Compound & Symmetry & Method & Net moment [μB/formula unit] \\
\hline
tetragonal cadmium germanium nitride & I-42d, tetragonal & r²SCAN & 0.00 \\